{"compound": "hexagonal magnesium(0001)/cubic VIr3(111) junction", "method": "r2SCAN+rVV10", "ideal work of separation [J/m²]": 3.12, "shortest interatomic distance across the interface [Å]": 2.57, "contact potential [eV]": -1.64}
{"compound": "tetragonal neodymium oxybromide (001)/tetragonal magnesium germanium arsenide (001) junction, coincidence cell 2", "method": "r2SCAN+rVV10", "ideal work of separation [J/m²]": 0.417, "shortest interatomic distance across the interface [Å]": 2.82, "interfacial dipole shift [eV]": 0.0226}